Computed values

We ran r2SCAN on fluorite-type NiSi2 and found that its unit cell volume (12 atoms) is 156.0 Å³ and its volume per atom is 13.00 Å³.
When AuKI4 (I4/mcm) is calculated with r2SCAN+rVV10, the cell volume (24 atoms) is 962.4 Å³.
We ran PET-OMAD-S (machine-learned potential) on Cu4AgAl5 (P4/mmm) and found that its unit cell volume (Z = 1) is 136.1 Å³ and its volume per atom is 13.61 Å³.
We ran r2SCAN on Ru2NbSc (Fm-3m) and found that its cell volume is 254.6 Å³, its number of formula units Z is 4 and its volume per atom is 15.91 Å³.
When Y10Sn4C3 (I4/mmm) is calculated with r2SCAN, the unit cell volume (Z = 2) is 833.0 Å³.
When marcasite CoN2 is calculated with r2SCAN, the volume of the unit cell (6 atoms) is 45.66 Å³ and the volume per atom is 7.610 Å³.
We ran PBEsol on GaInN2 (P3m1) and found that its unit cell volume (4 atoms) is 53.41 Å³ and its volume per atom is 13.35 Å³.
When NiMoSi2 (P4/nmm) is calculated with PET-OMAD-S (machine-learned potential), the cell volume V is 102.4 Å³ and the number of atoms in the cell is 8.